DFT results

Q: What does the study of adsorption in HSE06+D4 (starting from r2SCAN+rVV10's structures) give for the (0001) surface of BiAuS2 in P3121?
A: The ΔE_O* (HSE06+D4) is 1.70 eV, the ΔE_S* (HSE06+D4) is 0.37 eV and the HSE06+D4 adsorption energy difference (O minus S) is 1.33 eV.